Simulation summary

cotunnite-type calcium difluoride
functional: r2SCAN+rVV10
cell volume (Z = 4): 145.0 Å³

Li4Ag2ZnSi [R3m]
functional: GGA-PBEsol
cell volume (hexagonal axes): 344.6 Å³
number of atoms in the cell: 24

Pt2CuAl3 [Cmmm]
functional: PET-OMat-S (machine-learned potential)
cell volume: 171.4 Å³
number of atoms in the cell: 12
volume per atom: 14.29 Å³

B20 CoGe [P213]
functional: MACE-MPA-0 (machine-learned potential)
cell volume: 99.14 Å³
number of formula units Z: 4
volume per atom: 12.39 Å³